Simulation summary

With BLYP, we obtain for TlBiS2 (R-3m) a unit cell volume (hexagonal axes, Z = 3) of 360.2 Å³.
Calculations on gallium monophosphide with GGA-PBE yield a cell volume V of 170.4 Å³ and a number of formula units Z of 4.
Calculations on monazite europium orthophosphate with r²SCAN+rVV10 yield a unit cell volume of 281.3 Å³ and a number of atoms in the cell of 24.
With r²SCAN, we obtain for TaMn2Fe6 (Imm2) a volume of the conventional unit cell of 466.6 Å³ and a number of formula units Z of 4.
With vdW-DF, we obtain for ZnCu3S4 (P-43m) a cell volume of 159.8 Å³, a number of atoms in the cell of 8 and a volume per atom of 19.98 Å³.
With r²SCAN+rVV10, we obtain for wurtzite ZnTe (P63mc) a volume of the unit cell (Z = 2) of 112.9 Å³.
Calculations on CsAgFCl (P4/mmm) with GGA-PBEsol yield a unit-cell volume (Z = 1) of 115.5 Å³.
Calculations on HfTaN2 (P-6m2) with GGA-PBEsol yield a cell volume of 43.40 Å³, a number of formula units Z of 1 and a volume per atom of 10.85 Å³.
With rVV10, we obtain for Ga2NP (P-3m1) a unit-cell volume of 145.9 Å³, a number of atoms in the cell of 8 and a volume per atom of 18.23 Å³.
With MACE-MPA-0 (machine-learned potential), we obtain for SrIr2In9 (P6/mmm) a volume of the conventional unit cell (Z = 1) of 299.4 Å³.
Calculations on InGaNb2O8 (P2) with SevenNet-0 (machine-learned potential) yield a conventional cell volume of 142.3 Å³, a number of formula units Z of 1 and a volume per atom of 11.86 Å³.
With r²SCAN, we obtain for LiNbO3-type zinc tin trioxide a volume of the unit cell (hexagonal axes, Z = 6) of 337.2 Å³.
With SOGGA, we obtain for MgZrPdIn (F-43m) a conventional cell volume of 300.0 Å³, a number of atoms in the cell of 16 and a volume per atom of 18.75 Å³.
With SG4, we obtain for Sc4CuAg5 (Cmmm) a volume of the unit cell (Z = 2) of 363.6 Å³.
With r²SCAN, we obtain for Ca2YOF5 (P3m1) a conventional cell volume of 119.2 Å³ and a number of atoms in the cell of 9.
Calculations on NaTaO2 (R3m) with LDA yield a volume of the conventional unit cell (hexagonal axes) of 126.6 Å³ and a number of formula units Z of 3.